Computed values

formula & space group & case & functional & formation energy from the elements [eV atom⁻¹] & measured \\
\hline
monoclinic intermetallic Ba3Cu2Ga & C2/m, monoclinic & - & DFT-r2SCAN & -0.17 & - \\
YScHf & Cmcm & - & DFT-r2SCAN & 0.11 & - \\
Ca2Al3 & Fdd2 & - & DFT-HSE06 & -0.25 & - \\
rhombohedral ZnHfN2 (zinc hafnium nitride) & R-3m, rhombohedral & - & DFT-r2SCAN & -1.08 & - \\
tetragonal Ca2Pd4GaGe3 (calcium palladium gallium germanide) & P-4m2, tetragonal & - & DFT-r2SCAN & -0.73 & - \\
tetragonal LiZn2InSe4 (lithium zinc indium selenide) & I-42m, tetragonal & - & MACE-MPA-0 (machine-learned potential) & -0.81 & - \\
orthorhombic europium trifluoride & - & - & optB88-vdW & -3.88 & formation enthalpy -1620 kJ/mol (orthorhombic) \\
hexagonal TiRhGe (titanium rhodium germanide) & P6_3/mmc, hexagonal & - & r2SCAN+D3(BJ) & -0.81 & - \\
monoclinic C12H12O6P2 & P2_1/c, monoclinic & - & r2SCAN+rVV10 & -0.59 & - \\
tetragonal intermetallic Nb2RuNi & P4/mmm, tetragonal & - & PET-OMat-S (machine-learned potential) & -0.14 & - \\
rhombohedral Pr3SiN3Se2 & R-3, rhombohedral & - & DFT-r2SCAN & -1.82 & - \\
monoclinic TlBaCu2Cl6 (thallium barium copper chloride) & C2/c, monoclinic & - & r2SCAN+U+rVV10 & -1.40 & - \\
CaCrTeO6 & P-31c & - & DFT-r2SCAN & -2.05 & - \\
rhombohedral Cs4Rb8Cu12SbO4(AsO4)7 & R3m, rhombohedral & - & DFT-r2SCAN & -1.38 & - \\
D0a TaNi3 & - & - & DFT-r2SCAN & -0.33 & - \\
tetragonal Ag4GeO5 & I4, tetragonal & - & DFT-r2SCAN & -0.58 & - \\
orthorhombic HgInGaTe4 (mercury indium gallium telluride) & P2_12_12_1, orthorhombic & - & r2SCAN+rVV10 & -0.36 & - \\
AgIn & C2/m & - & DFT-r2SCAN & -0.01 & - \\
hexagonal GaSi3N5 & P6_3/m, hexagonal & - & DFT-r2SCAN & -1.02 & - \\
monoclinic Ga3PAs2 & C2/m, monoclinic & C2/m order with 50% unlike pairs & BEEF-vdW & 0.01 & - \\
tetragonal Rh5Zn2SnB2 (rhodium zinc tin boride) & P4/mbm, tetragonal & - & DFT-r2SCAN & -0.41 & - \\
Al5N2As3 & Imm2 & - & DFT-PBEsol & -0.61 & - \\
triclinic Mg3Zr2TaZn3Sn3 & P-1, triclinic & P-1 order with 44% unlike pairs & DFT-r2SCAN & -0.18 & - \\
rhombohedral intermetallic Y3MgRh8 & R3m, rhombohedral & - & DFT-r2SCAN & -0.67 & - \\